Computed values

Q: What does r2SCAN give for Cu3HfTa3O12 (space group R-3)?
A: The enthalpy of formation is -2.17 eV per atom.

Task: estimate the r2SCAN result for Sc6CO3N2 (space group C2/m).
Answer: enthalpy of formation -2.58 eV per atom

Q: What does HSE06 give for AuGaSeTe (space group Cc) (remark: doubtful: it relaxed to a cell whose proportions differ from the given one's by over 8%)?
A: The enthalpy of formation is -0.37 eV per atom.

Q: What does r2SCAN give for ScIrAl5 (space group P4/mmm)?
A: The enthalpy of formation is -0.69 eV per atom.

Task: estimate the r2SCAN+rVV10 result for B5AsN4 (space group P-3m1).
Answer: enthalpy of formation -0.80 eV per atom

Q: What does r2SCAN+U give for Cr2W3O12 (space group R-3)?
A: The enthalpy of formation is -2.22 eV per atom.

Task: estimate the r2SCAN+D3(BJ)-ATM result for Sr3As2O8 (space group R-3m).
Answer: enthalpy of formation -2.57 eV per atom
Experimentally, it has a formation enthalpy of -800.7 kcal/mol (single crystal, 298 K).

Q: What does rev-vdW-DF2 give for Y2Pt3PdGa2 (space group P3m1) (remark: doubtful: it includes the strain energy of another functional's geometry)?
A: The enthalpy of formation is -1.02 eV per atom.

Q: What does r2SCAN give for BaSbSi (space group P-6m2)?
A: The enthalpy of formation is -0.49 eV per atom.

Task: estimate the PET-OMat-S (machine-learned potential) result for In5PAs2Sb2 (space group Imm2).
Answer: enthalpy of formation -0.17 eV per atom

Q: What does r2SCAN give for Ag3ZnAl6 (space group P-3m1)?
A: The enthalpy of formation is 0.01 eV per atom.

Q: What does r2SCAN give for Ba3Ga2Ge4 (space group C2/m)?
A: The enthalpy of formation is -0.61 eV per atom.

Q: What does rev-vdW-DF2 give for WMoSeTe3 (space group P-6m2)?
A: The enthalpy of formation is -0.26 eV per atom.

Q: What does r2SCAN+rVV10 give for C4H4Li2O6 (space group C2)?
A: The enthalpy of formation is -1.17 eV per atom.

Task: estimate the r2SCAN+rVV10 result for C7H8O2S (space group P2_1/c).
Answer: enthalpy of formation -0.23 eV per atom

Task: estimate the PET-OMAD-S (machine-learned potential) result for ZrTaAl (space group Imma).
Answer: enthalpy of formation -0.25 eV per atom

Task: estimate the r2SCAN result for Co3Ir (space group P6_3/mmc).
Answer: enthalpy of formation 0.02 eV per atom

Q: What does r2SCAN+rVV10 give for Na2Pb3CeSe6 (space group C2/m)?
A: The enthalpy of formation is -1.16 eV per atom.

Task: estimate the r2SCAN+rVV10 result for ordered Ba0.5Ca0.5Se (space group R3m).
Answer: enthalpy of formation -2.27 eV per atom

Task: estimate the r2SCAN+rVV10 result for RbAgMnTe2 (space group Cmme).
Answer: enthalpy of formation -0.69 eV per atom

Q: What does MS-PBEl give for TiTe3 (space group P4/mmm)?
A: The enthalpy of formation is -0.18 eV per atom.

Task: estimate the MACE-MPA-0 (machine-learned potential) result for InGaPSb (space group R3m).
Answer: enthalpy of formation -0.15 eV per atom

Q: What does PET-OMat-S (machine-learned potential) give for TiNiP (space group P6_3/mmc)?
A: The enthalpy of formation is -0.91 eV per atom.

Q: What does r2SCAN+rVV10 give for NiSi2Se5F (space group P-1)?
A: The enthalpy of formation is -0.76 eV per atom.

Task: estimate the r2SCAN result for V3Cr3Ga2 (space group R32).
Answer: enthalpy of formation -0.14 eV per atom

Q: What does r2SCAN give for ordered Ba0.8Sr0.2O (space group I4/m)?
A: The enthalpy of formation is -2.79 eV per atom.

Q: What does AM05 give for BaAg2SiSe4 (space group I-42m)?
A: The enthalpy of formation is -0.76 eV per atom.

Task: estimate the r2SCAN result for NaCu3S2 (space group R-3m).
Answer: enthalpy of formation -0.38 eV per atom

Task: estimate the r2SCAN result for Ti4CrTc5 (space group P4/mmm).
Answer: enthalpy of formation -0.41 eV per atom

Task: estimate the r2SCAN+rVV10 result for ScPSe3S (space group P-1).
Answer: enthalpy of formation -0.91 eV per atom

Task: estimate the r2SCAN+U result for Li3Ag3CuF8 (space group C2/m).
Answer: enthalpy of formation -2.09 eV per atom

Q: What does r2SCAN+rVV10 give for In3(BF4)F2 (space group Cmcm)?
A: The enthalpy of formation is -2.33 eV per atom.